PbMgSSe in R-3m / r²SCAN / calculated band gap 0.77 eV
an amorphous solid of 32.9% BaO, 13.3% Bi2O3, 53.8% SiO2 by moles / r2SCAN+rVV10 (remark: a learned potential made the glass; this method failed its lab check; its conductivities tend to be low) / Allen-Feldman thermal conductivity at 300 K 0.444 W/(m K) / thermal diffusivity at 300 K 0.241 mm²/s